Computed values

According to DFT (r2SCAN), Zr2Pt2GaSb (I-42d) has a max. phonon frequency of 239 cm^-1, a frequency of the uppermost LO branch as q → 0 of 239 cm^-1, an average phonon frequency of 153 cm^-1, a Debye temperature θD from the average phonon frequency of 294 K, a maximum phonon gap of 11 cm^-1 and a ZPE of 28.5 meV/atom.

According to DFT (r2SCAN), α-sodium monouranate has a max. phonon frequency of 795 cm^-1, a frequency of the uppermost LO branch as q → 0 of 795 cm^-1, an average phonon frequency of 295 cm^-1, a Debye temperature θD from the average phonon frequency of 565 K, a maximum phonon gap of 41 cm^-1 and a ZPE of 54.8 meV/atom.

According to r2SCAN+U, Ba2Fe2Ti4O13 (C2/m) has a max. phonon frequency of 879 cm^-1, a frequency of the uppermost LO branch as q → 0 of 874 cm^-1, an average phonon frequency of 352 cm^-1, a Debye temperature θD from the average phonon frequency of 676 K, a maximum phonon gap of 0 cm^-1 and a ZPE of 65.5 meV/atom.

According to r2SCAN+rVV10, Ba2N (dibarium nitride) (R-3m) has a max. phonon frequency of 349 cm^-1, an average phonon frequency of 133 cm^-1, a Debye temperature θD from the average phonon frequency of 255 K, a maximum phonon gap of 25 cm^-1, a ZPE of 24.7 meV/atom and a mass-specific isochoric heat capacity at 298 K of 0.247 J/g·K.